{"compound": "LaHSe", "space_group": "P63/mmc", "method": "r²SCAN", "quadrupole coupling size (H) [MHz]": 0.026, "highest NQR line (H) [MHz]": 0.019, "field gradient Vzz (Se) [×10²¹ V/m²]": 2.77, "field gradient's asymmetry (Se)": 0.00}
{"compound": "sodium tetrachloropalladate(II)", "space_group": "P4/ncc", "method": "r²SCAN", "quadrupole coupling size (Cl) [MHz]": 33.8, "highest NQR line (Cl) [MHz]": 16.9}
{"compound": "NaTl3Th2Se6", "space_group": "C2/m", "method": "r2SCAN+rVV10", "quadrupole coupling size (Th) [MHz]": 804, "highest NQR line (Th) [MHz]": 234}
{"compound": "GaCrRuO6", "space_group": "P4_2nm", "method": "r2SCAN+U", "quadrupole coupling size (Cr) [MHz]": 25.4, "highest NQR line (Cr) [MHz]": 12.9, "field gradient Vzz (Ru) [×10²¹ V/m²]": -3.28, "field gradient's asymmetry (Ru)": 0.81, "quadrupole coupling size (Ru) [MHz]": 36.4, "highest NQR line (Ru) [MHz]": 9.95}
{"compound": "RbTlNiBr6", "space_group": "P312", "method": "r2SCAN+U+rVV10", "quadrupole coupling size (Br) [MHz]": 189, "highest NQR line (Br) [MHz]": 103}
{"compound": "BaCaZn2In2", "space_group": "P-3m1", "method": "r²SCAN", "quadrupole coupling size (Ca) [MHz]": 0.895, "highest NQR line (Ca) [MHz]": 0.192, "field gradient Vzz (Zn) [×10²¹ V/m²]": 5.13, "field gradient's asymmetry (Zn)": 0.00, "quadrupole coupling size (Zn) [MHz]": 15.1, "highest NQR line (Zn) [MHz]": 4.54}
{"compound": "Sc3ZrO", "space_group": "P4/mmm", "method": "r²SCAN", "quadrupole coupling size (O) [MHz]": 0.864, "highest NQR line (O) [MHz]": 0.259}
{"compound": "C16H14BrNO2", "space_group": "P2_1", "method": "r2SCAN+rVV10", "quadrupole coupling size (Br) [MHz]": 549, "highest NQR line (Br) [MHz]": 275}